Q: What does PBEsol+DMFT give for Ru2Pt (P-6m2) (remark: doubtful: differences from other cells or methods may come from unequal k-meshes, smearings or other settings)?
A: The Sommerfeld parameter γ is 9.153 mJ/(mol K²).

Q: What does PBEsol+DMFT give for NiNb5 (Cmmm, orthorhombic) (-2% uniaxial strain along [001])?
A: The Sommerfeld parameter γ is 17.406 mJ/(mol K²).

Q: What does r2SCAN give for Zn5Co3 (Fmmm, orthorhombic)?
A: The E_hull is 69 meV atom⁻¹, the E_coh is 2.69 eV atom⁻¹, the density of states at the Fermi level is 0.43 per eV per atom, the Sommerfeld constant without mass enhancement is 8.08 mJ/(mol K²) and the crystal density is 8.48 g/cm^3.

Task: estimate the r2SCAN result for CrTi4Ge3 (I4/mcm, tetragonal).
Answer: E_hull 21 meV atom⁻¹, E_coh 4.86 eV atom⁻¹, density of states at the Fermi level 0.56 per eV per atom, Sommerfeld constant without mass enhancement 10.56 mJ/(mol K²) and crystal density 6.23 g/cm^3

Q: What does r2SCAN give for Fe2MoB4 (Immm, orthorhombic)?
A: The constant-volume heat capacity at 50 K is 7.7 J/(mol K), the constant-volume heat capacity at 100 K is 37.8 J/(mol K), the constant-volume heat capacity at 200 K is 88.2 J/(mol K), the constant-volume heat capacity at 298 K is 120.4 J/(mol K), the constant-volume heat capacity at 600 K is 156.8 J/(mol K) and the constant-volume heat capacity at 1000 K is 168.0 J/(mol K).

Task: estimate the r2SCAN result for AlGaP2 (Pmm2, orthorhombic).
Answer: lowest zone-centre optic mode frequency (negative when imaginary) 85.55 cm^-1, isotropically averaged linear thermal expansion coefficient (TEC) at 300 K 3.962 ×10⁻⁶ K⁻¹, Grüneisen γ(300 K) 0.621, Cp at 300 K 84.40 J/(mol K) and S_298.15 92.52 J/(mol K)

Task: estimate the r2SCAN result for Y2CaO4 (Pnma, orthorhombic).
Answer: constant-volume heat capacity at 50 K 20.3 J/(mol K), constant-volume heat capacity at 100 K 62.3 J/(mol K), constant-volume heat capacity at 200 K 119.7 J/(mol K), constant-volume heat capacity at 298 K 144.2 J/(mol K), constant-volume heat capacity at 600 K 165.9 J/(mol K) and constant-volume heat capacity at 1000 K 171.5 J/(mol K)

Task: estimate the a learned potential, harmonic, on a structure that the potential relaxed and DFT didn't result for ZnCr3Ge3Ta5N16 (P1, triclinic).
Answer: edge ratio ν_high/ν_low of the lowest-lying vibrational band gap predicted by an ML potential (1 for a gapless spectrum) 1, zero-point vibrational energy (ZPVE) from a machine-learning interatomic potential 77.1 meV atom⁻¹ and MLIP vibrational entropy S_vib at 298 K 476 J/(mol K)

Task: estimate the r2SCAN result for CuCoZr2 (P21/m, monoclinic).
Answer: E_hull 37 meV atom⁻¹, E_coh 5.20 eV atom⁻¹, density of states at the Fermi level 0.65 per eV per atom, Sommerfeld constant without mass enhancement 6.16 mJ/(mol K²) and crystal density 7.50 g/cm^3

Task: estimate the r2SCAN+rVV10 result for RbSeH (P21/m).
Answer: phonon entropy at 50 K 27.6 J/(mol K), phonon entropy at 100 K 57.3 J/(mol K), phonon entropy at 200 K 95.1 J/(mol K), phonon entropy at 298 K 119.7 J/(mol K), phonon entropy at 600 K 165.0 J/(mol K) and phonon entropy at 1000 K 199.8 J/(mol K)

Q: What does PBEsol+DMFT give for BiNiZr (F-43m, cubic)?
A: The Sommerfeld parameter γ is 4.644 mJ/(mol K²).

Q: What does r2SCAN+rVV10 give for AcCCl (C2/m)?
A: The E_hull is 20 meV atom⁻¹, the E_coh is 5.77 eV atom⁻¹, the density of states at the Fermi level is 0.36 per eV per atom, the Sommerfeld constant without mass enhancement is 2.55 mJ/(mol K²), the crystal density is 6.12 g/cm^3 and the formation enthalpy with spin-orbit coupling is -1.474 eV atom⁻¹.

Task: estimate the PBEsol+DMFT result for Nb3ZrC4 (Cmmm, orthorhombic).
Answer: Sommerfeld parameter γ 8.568 mJ/(mol K²)

Q: What does a learned potential, quasi-harmonic to first order, at constant pressure, without any electrons' part, on a structure that the potential relaxed and DFT didn't give for TaON (P21/c)?
A: The constant-pressure heat capacity at 300 K from a machine-learning potential is 52.8 J/(mol K).

Task: estimate the r2SCAN result for Au3Sc (Pmmn, orthorhombic).
Answer: E_hull 10 meV atom⁻¹, E_coh 4.26 eV atom⁻¹, density of states at the Fermi level 0.38 per eV per atom, Sommerfeld constant without mass enhancement 3.60 mJ/(mol K²), crystal density 14.72 g/cm^3 and formation enthalpy with spin-orbit coupling -0.699 eV atom⁻¹

Q: What does PBEsol+DMFT give for NbTa3Cu2Sb6 (Fmm2, orthorhombic)?
A: The Sommerfeld parameter γ is 16.44 mJ/(mol K²).

Task: estimate the r2SCAN result for Pt6LaCa5 (Cmmm, orthorhombic).
Answer: E_hull 35 meV atom⁻¹, E_coh 5.03 eV atom⁻¹, density of states at the Fermi level 0.21 per eV per atom, Sommerfeld constant without mass enhancement 5.9 mJ/(mol K²), crystal density 9.72 g/cm^3 and formation enthalpy with spin-orbit coupling -0.931 eV atom⁻¹

Task: estimate the r2SCAN result for FeNbTa (Ima2, orthorhombic).
Answer: E_hull 88 meV atom⁻¹, E_coh 6.32 eV atom⁻¹, density of states at the Fermi level 0.81 per eV per atom, Sommerfeld constant without mass enhancement 5.73 mJ/(mol K²), crystal density 11.54 g/cm^3 and formation enthalpy with spin-orbit coupling 0.019 eV atom⁻¹

Q: What does PBEsol+DMFT give for Ag2V3TiTa6 (I4mm, tetragonal)?
A: The Sommerfeld parameter γ is 41.12 mJ/(mol K²).

Task: estimate the r2SCAN result for HfRhPtZn (F-43m).
Answer: E_hull 66 meV atom⁻¹, E_coh 5.62 eV atom⁻¹, density of states at the Fermi level 0.66 per eV per atom, Sommerfeld constant without mass enhancement 6.28 mJ/(mol K²), crystal density 14.34 g/cm^3 and formation enthalpy with spin-orbit coupling -0.876 eV atom⁻¹

Q: What does r2SCAN give for CrNb2Ti8Sb5 (I422, tetragonal)?
A: The E_hull is 49 meV atom⁻¹, the E_coh is 4.61 eV atom⁻¹, the density of states at the Fermi level is 0.81 per eV per atom, the Sommerfeld constant without mass enhancement is 30.4 mJ/(mol K²), the crystal density is 6.96 g/cm^3 and the formation enthalpy with spin-orbit coupling is -0.449 eV atom⁻¹.

Q: What does r2SCAN give for Pd3MgP2 (C2/m, monoclinic)?
A: The E_hull is 79 meV atom⁻¹, the E_coh is 4.01 eV atom⁻¹, the density of states at the Fermi level is 0.28 per eV per atom, the Sommerfeld constant without mass enhancement is 3.90 mJ/(mol K²) and the crystal density is 7.13 g/cm^3.

Task: estimate the r2SCAN result for KZn2BO3Br2 (R32, rhombohedral).
Answer: constant-volume heat capacity at 50 K 66.6 J/(mol K), constant-volume heat capacity at 100 K 113.4 J/(mol K), constant-volume heat capacity at 200 K 153.9 J/(mol K), constant-volume heat capacity at 298 K 174.6 J/(mol K), constant-volume heat capacity at 600 K 204.3 J/(mol K) and constant-volume heat capacity at 1000 K 216.0 J/(mol K)

Task: estimate the r2SCAN result for Ir3RhV2 (Cmmm, orthorhombic).
Answer: E_hull 25 meV atom⁻¹, E_coh 6.54 eV atom⁻¹, density of states at the Fermi level 0.63 per eV per atom, Sommerfeld constant without mass enhancement 8.94 mJ/(mol K²), crystal density 15.76 g/cm^3 and formation enthalpy with spin-orbit coupling -0.518 eV atom⁻¹